[MACE-MPA-0 (machine-learned potential)] LaY [P3m1]: conventional cell volume (Z = 2) = 139.6 Å³, volume per atom = 34.91 Å³
[MACE-MPA-0 (machine-learned potential)] Ru3IrO8 [P2/m]: conventional cell volume (12 atoms) = 131.8 Å³
[r²SCAN] Cs2TlPb2F7 [C2/m]: conventional cell volume = 549.6 Å³, number of atoms in the cell = 24, volume per atom = 22.90 Å³
[rev-vdW-DF2] ZrAuGe2 [P4/nmm]: conventional cell volume (8 atoms) = 148.2 Å³
[PET-OMat-S (machine-learned potential)] CrWMn2Rh12 [I4/mmm]: conventional cell volume = 444.0 Å³, number of formula units Z = 2
[r2SCAN+rVV10] SrAu3Sb2 [P-1]: conventional cell volume (Z = 2) = 289.0 Å³
[HSE06] MoSi5C6 [P3m1]: conventional cell volume = 128.1 Å³, number of atoms in the cell = 12, volume per atom = 10.67 Å³
[HSE06] CaGaO(BO3) [Ccc2]: conventional cell volume (56 atoms) = 757.1 Å³
[r²SCAN] RbS2AtO8 [C2/m]: conventional cell volume (24 atoms) = 429.4 Å³
[rev-vdW-DF2] MnPb [P213]: conventional cell volume (8 atoms) = 160.3 Å³
[PBE] In3Ga2AlN6 [Cm]: conventional cell volume (Z = 2) = 331.4 Å³
[PBEsol+D3] I [Fmmm]: conventional cell volume (8 atoms) = 312.4 Å³
[r2SCAN+rVV10] KSiB3 [R-3m]: conventional cell volume (hexagonal axes) = 384.3 Å³, number of atoms in the cell = 30
[PBE] Pr2Mo2Si4C [Cmmm]: conventional cell volume = 321.1 Å³, number of atoms in the cell = 18
[r²SCAN] Gd2Pd2Pb [P4/mbm]: conventional cell volume (Z = 2) = 228.9 Å³
[r²SCAN] CrRuAl3 [Cmcm]: conventional cell volume = 278.4 Å³, number of formula units Z = 4, volume per atom = 13.92 Å³
[r²SCAN] AgSnTe2 [P4/mmm]: conventional cell volume (4 atoms) = 112.3 Å³, volume per atom = 28.08 Å³
[r²SCAN] Y4ScAl5 [P4/mmm]: conventional cell volume (Z = 1) = 225.3 Å³, volume per atom = 22.53 Å³
[r²SCAN] Fe2NiPb [P4/mmm]: conventional cell volume (Z = 1) = 57.96 Å³, volume per atom = 14.49 Å³
[rev-vdW-DF2] Ga5B2N5P2 [R3m]: conventional cell volume (hexagonal axes, Z = 3) = 477.7 Å³, volume per atom = 11.37 Å³
[PBEsol] SnTiF6 [Fm-3m]: conventional cell volume = 612.8 Å³, number of formula units Z = 4
[PBEsol] rutile-type TaO2: conventional cell volume (6 atoms) = 70.18 Å³
[PBEsol] ScW2Al4 [I4/mmm]: conventional cell volume (14 atoms) = 228.6 Å³, volume per atom = 16.33 Å³
[PBE] Y2Mn12As7 [P-3]: conventional cell volume (21 atoms) = 312.5 Å³
[PBEsol] NaMgAsI6 [P312]: conventional cell volume = 323.4 Å³, number of atoms in the cell = 9
[HSEsol] MnRh2Ga [Fm-3m]: conventional cell volume = 215.2 Å³, number of atoms in the cell = 16
[PBEsol] ScGaN2 [Pmc21]: conventional cell volume = 101.4 Å³, number of formula units Z = 2
[PET-OMat-S (machine-learned potential)] Sc5SnSe4 [I4/m]: conventional cell volume = 432.8 Å³, number of atoms in the cell = 20
[r²SCAN] PdCuZn [P21/m]: conventional cell volume = 79.62 Å³, number of atoms in the cell = 6
[PBEsol] Sc6AsN5 [P31m]: conventional cell volume (Z = 1) = 185.3 Å³
[PBEsol] Li6Br2I3Cl [P1]: conventional cell volume (Z = 1) = 325.2 Å³, volume per atom = 27.10 Å³
[HSE06] MgGa2SnN4 [Pmn21]: conventional cell volume (Z = 2) = 200.6 Å³